Computed values

Q: What does r2SCAN+rVV10 give for the 121Sb Mössbauer spectrum of LiEuSb [Pnma]?
A: The isomer shift at Sb nuclei (InSb standard) is 1.78 mm/s, the quadrupolar coupling constant at the Sb nucleus is -2.03 mm/s, the antimony electric field gradient (Vzz) is 4.64 ×10²¹ V/m² and the EFG asymmetry (Sb) is 0.52.

Q: What does r2SCAN+rVV10 give for the 121Sb Mössbauer parameters of Cs2RbGaSb2 [Ibam, No. 72]?
A: The isomer shift at Sb nuclei (InSb standard) is 0.48 mm/s, the quadrupolar coupling constant at the Sb nucleus is 11.62 mm/s, the antimony electric field gradient (Vzz) is -26.5 ×10²¹ V/m² and the EFG asymmetry (Sb) is 0.34.